DFT results

## tetragonal InTe (I4/mcm)
HSE06 with spin–orbit coupling results
undoped Seebeck coefficient (a, 300 K): 9 μV/K
undoped Seebeck coefficient (a, 600 K): 1 μV/K
undoped Seebeck coefficient (a, 900 K): -7 μV/K
undoped Seebeck coefficient (c, 300 K): -396 μV/K
undoped Seebeck coefficient (c, 600 K): -290 μV/K
undoped Seebeck coefficient (c, 900 K): -261 μV/K

## Li2NbO3 (C2/m)
HSE06 with spin–orbit coupling results
undoped Seebeck coefficient (900 K): -57 μV/K

## Ag₆SbAsS₆ (R3, #146)
HSE06 with spin–orbit coupling results
undoped Seebeck coefficient (900 K): -31 μV/K

## Ag2HgSnS4 (Pmn21)
r²SCAN with spin–orbit coupling results
remark: The undoped crystal's own electrons and holes change the coefficient by 10 μV/K or more up to 10¹⁹ per cm³ at 600 K and up to 10¹⁹ at 900 K, and the second set's often at heavier doping and lower temperature too. Those values, of which some even have their sign reversed, hang on the gap, and on giving electrons and holes the same relaxation time. r2SCAN usually makes a gap too narrow. HSE06 gives these bands a gap of 1.04 eV
undoped Seebeck coefficient (a, 300 K): -303 μV/K
undoped Seebeck coefficient (a, 600 K): -184 μV/K
undoped Seebeck coefficient (a, 900 K): -133 μV/K
undoped Seebeck coefficient (b, 300 K): -593 μV/K
undoped Seebeck coefficient (b, 600 K): -313 μV/K
undoped Seebeck coefficient (b, 900 K): -224 μV/K

## CoAuS₂ (R3̄m, #166)
HSE06 with spin–orbit coupling results
undoped Seebeck coefficient (900 K): -138 μV/K

## AgInTeSe (Cc, #9)
r²SCAN with spin–orbit coupling results
remark: The undoped crystal's own electrons and holes change the coefficient by 10 μV/K or more up to 10¹⁸ per cm³ at 600 K and up to 10¹⁹ at 900 K, and the second set's often at heavier doping and lower temperature too. Those values, of which some even have their sign reversed, hang on the gap, and on giving electrons and holes the same relaxation time. r2SCAN usually makes a gap too narrow. HSE06 gives these bands a gap of 0.81 eV
undoped Seebeck coefficient (third, 300 K): -553 μV/K
undoped Seebeck coefficient (third, 600 K): -282 μV/K
undoped Seebeck coefficient (third, 900 K): -194 μV/K

## CaIr₂P₂ (P3₂21, #154)
HSE06 with spin–orbit coupling results
undoped Seebeck coefficient (300 K): -54 μV/K
undoped Seebeck coefficient (600 K): -66 μV/K
undoped Seebeck coefficient (900 K): -70 μV/K

## Ba2Te3 (P-1)
HSE06 with spin–orbit coupling results
undoped Seebeck coefficient (900 K): -514 μV/K

## ordered Ge₀.₄₃₇₅Si₀.₅₆₂₅ (P1, #1)
HSE06 with spin–orbit coupling results
undoped Seebeck coefficient (best conducting, 600 K): -8 μV/K
undoped Seebeck coefficient (best conducting, 900 K): 16 μV/K
undoped Seebeck coefficient (second, 600 K): -14 μV/K
undoped Seebeck coefficient (second, 900 K): 21 μV/K
undoped Seebeck coefficient (third, 600 K): 38 μV/K
undoped Seebeck coefficient (third, 900 K): 31 μV/K

## TmP₅ (P2₁/m, #11)
HSE results
undoped Seebeck coefficient (best conducting, 600 K): -268 μV/K
undoped Seebeck coefficient (best conducting, 900 K): -225 μV/K
undoped Seebeck coefficient (second, 600 K): -366 μV/K
undoped Seebeck coefficient (second, 900 K): -309 μV/K
undoped Seebeck coefficient (third, 600 K): 114 μV/K
undoped Seebeck coefficient (third, 900 K): 12 μV/K

## ordered ZnTe₀.₈S₀.₂ (Imm2, #44)
HSE06 with spin–orbit coupling results
undoped Seebeck coefficient (a, 900 K): -84 μV/K
undoped Seebeck coefficient (b, 900 K): -1047 μV/K
undoped Seebeck coefficient (c, 900 K): -633 μV/K

## BaNpO₄(OH)·H₂O (P1̄, #2)
r²SCAN with spin–orbit coupling results
remark: The undoped crystal's own electrons and holes change the coefficient by 10 μV/K or more up to 10¹⁸ per cm³ at 900 K, and the second set's often at heavier doping and lower temperature too. Those values hang on the gap, and on giving electrons and holes the same relaxation time. r2SCAN usually makes a gap too narrow. HSE06 gives these bands a gap of 3.18 eV; The holes are so heavy that they may hop rather than move in bands, which the calculation assumes
undoped Seebeck coefficient (900 K): 798 μV/K

## ordered ZrSb₀.₅P₀.₅ (P6₃/mmc, #194)
HSE06 with spin–orbit coupling results
undoped Seebeck coefficient (300 K): -23 μV/K
undoped Seebeck coefficient (600 K): -26 μV/K
undoped Seebeck coefficient (900 K): -22 μV/K

## Tm₂CdGe₂ (P4/mbm, #127)
r²SCAN with spin–orbit coupling results
remark: The undoped crystal's own electrons and holes change the coefficient by 10 μV/K or more up to 10²¹ per cm³ at 300 K, up to 10²¹ at 600 K and up to 10²¹ at 900 K, and the second set's often at heavier doping and lower temperature too. Those values, of which some even have their sign reversed, hang on the overlap, and on giving electrons and holes the same relaxation time. r2SCAN can close a real gap. In the DFT code and without spin-orbit coupling, HSE06 gives these bands no gap
undoped Seebeck coefficient (a, 300 K): 6 μV/K
undoped Seebeck coefficient (a, 600 K): 16 μV/K
undoped Seebeck coefficient (a, 900 K): 26 μV/K
undoped Seebeck coefficient (c, 300 K): -10 μV/K
undoped Seebeck coefficient (c, 600 K): -15 μV/K
undoped Seebeck coefficient (c, 900 K): -19 μV/K

## W₃MoSe₄S₄ (P3m1, #156)
r²SCAN with spin–orbit coupling results
remark: The undoped crystal's own electrons and holes change the coefficient by 10 μV/K or more up to 10¹⁹ per cm³ at 900 K, and the second set's often at heavier doping and lower temperature too. Those values hang on the gap, and on giving electrons and holes the same relaxation time. r2SCAN usually makes a gap too narrow. HSE06 gives these bands a gap of 0.95 eV
undoped Seebeck coefficient (a, 600 K): -205 μV/K
undoped Seebeck coefficient (a, 900 K): -168 μV/K

## Cd₂Sn₂Sb₃As (C2, #5)
r²SCAN with spin–orbit coupling results
remark: The undoped crystal's own electrons and holes change the coefficient by 10 μV/K or more up to 10¹⁹ per cm³ at 300 K, up to 10¹⁹ at 600 K and up to 10²⁰ at 900 K, and the second set's often at heavier doping and lower temperature too. Those values, of which some even have their sign reversed, hang on the gap, and on giving electrons and holes the same relaxation time. r2SCAN usually makes a gap too narrow. HSE06 gives these bands a gap of 0.04 eV
undoped Seebeck coefficient (300 K): -70 μV/K
undoped Seebeck coefficient (600 K): -74 μV/K
undoped Seebeck coefficient (900 K): -91 μV/K

## NaSmTe2 (R-3m)
HSE results
undoped Seebeck coefficient (a, 900 K): -199 μV/K
undoped Seebeck coefficient (c, 900 K): -378 μV/K

## BaSrAg2P2 (P-3m1)
HSE06 with spin–orbit coupling results
undoped Seebeck coefficient (600 K): 335 μV/K
undoped Seebeck coefficient (900 K): 226 μV/K

## HfZr₂N₄ (Cmcm, #63)
r²SCAN with spin–orbit coupling results
remark: The undoped crystal's own electrons and holes change the coefficient by 10 μV/K or more up to 10¹⁸ per cm³ at 300 K, up to 10¹⁹ at 600 K and up to 10²⁰ at 900 K, and the second set's often at heavier doping and lower temperature too. Those values, of which some even have their sign reversed, hang on the gap, and on giving electrons and holes the same relaxation time. r2SCAN usually makes a gap too narrow. HSE06 gives these bands a gap of 0.71 eV
undoped Seebeck coefficient (a, 300 K): -475 μV/K
undoped Seebeck coefficient (a, 600 K): -308 μV/K
undoped Seebeck coefficient (a, 900 K): -240 μV/K
undoped Seebeck coefficient (b, 300 K): -373 μV/K
undoped Seebeck coefficient (b, 600 K): -203 μV/K
undoped Seebeck coefficient (b, 900 K): -143 μV/K

## Ca₂BiIrO₈ (Cmmm, #65)
r²SCAN with spin–orbit coupling results
remark: The undoped crystal's own electrons and holes change the coefficient by 10 μV/K or more up to 10¹⁹ per cm³ at 600 K and up to 10²⁰ at 900 K, and the second set's often at heavier doping and lower temperature too. Those values hang on the gap, and on giving electrons and holes the same relaxation time. r2SCAN usually makes a gap too narrow. HSE06 gives these bands a gap of 1.25 eV
undoped Seebeck coefficient (a, 300 K): 506 μV/K
undoped Seebeck coefficient (a, 600 K): 342 μV/K
undoped Seebeck coefficient (a, 900 K): 254 μV/K
undoped Seebeck coefficient (b, 300 K): -455 μV/K
undoped Seebeck coefficient (b, 600 K): -184 μV/K
undoped Seebeck coefficient (b, 900 K): -78 μV/K

## BiP₅ (P2₁/m, #11)
r²SCAN with spin–orbit coupling results
remark: The undoped crystal's own electrons and holes change the coefficient by 10 μV/K or more up to 10²⁰ per cm³ at 300 K, up to 10²⁰ at 600 K and up to 10²⁰ at 900 K, and the second set's often at heavier doping and lower temperature too. Those values, of which some even have their sign reversed, hang on the overlap, and on giving electrons and holes the same relaxation time. r2SCAN can close a real gap. HSE06 gives these bands no gap
undoped Seebeck coefficient (third, 300 K): -33 μV/K
undoped Seebeck coefficient (third, 600 K): -52 μV/K
undoped Seebeck coefficient (third, 900 K): -61 μV/K

## CdSnSbAs (I212121)
HSE06 with spin–orbit coupling results
undoped Seebeck coefficient (300 K): -71 μV/K
undoped Seebeck coefficient (600 K): -63 μV/K
undoped Seebeck coefficient (900 K): -63 μV/K

## Hf₂ZrSe₆ (C2/m, #12)
HSE06 with spin–orbit coupling results
undoped Seebeck coefficient (600 K): 10 μV/K
undoped Seebeck coefficient (900 K): -27 μV/K

## Ba₂Pd(PO₄)₂ (C2/m, #12)
r²SCAN with spin–orbit coupling results
remark: The holes are so heavy that they may hop rather than move in bands, which the calculation assumes
undoped Seebeck coefficient (900 K): -468 μV/K